DFT results

HSE06 run on NaCuO (space group I4/mmm) finished: unit cell volume (24 atoms) = 367.0 Å³
r²SCAN+rVV10 run on AuBa8N2 (space group No. 15) finished: conventional cell volume = 2208 Å³, number of formula units Z = 4
PBEsol run on germanium oxide (space group No. 12) finished: unit cell volume (72 atoms) = 1546 Å³, volume per atom = 21.47 Å³
r2SCAN run on NbCuGa2 (space group P4/mmm) finished: unit-cell volume = 58.64 Å³, number of formula units Z = 1, volume per atom = 14.66 Å³
Stillinger-Weber (force field) run on HgZn2SeTe2 (space group I-4m2) finished: unit cell volume = 335.9 Å³, number of formula units Z = 2
PET-MAD-S 1.6 (machine-learned potential) run on Be3MgH4F4 (space group No. 5) finished: volume of the unit cell (24 atoms) = 291.2 Å³, volume per atom = 12.13 Å³
PBEsol run on MgCdTe2 (space group I-42d) finished: unit cell volume = 537.2 Å³, number of atoms in the cell = 16
r2SCAN run on Mg2Si2As3P (space group No. 5) finished: volume of the unit cell = 363.5 Å³, number of atoms in the cell = 16, volume per atom = 22.72 Å³